First-principles data

gypsum (CaSO₄·2H₂O) (gap: G0W0) was studied in the Bethe-Salpeter equation (on r2SCAN's bands), where its lowest singlet exciton binding energy from the Bethe–Salpeter equation equals 1.264 eV and its splitting between the lowest singlet and the first non-dark singlet equals 0.000 meV. Within PET-OMat-S+D3(BJ) (machine-learned potential), 2H-stannic sulfide (+1% biaxial strain in the (0001) plane) is found to have a lowest zone-center optical phonon frequency (negative if imaginary) of 197.6 1/cm.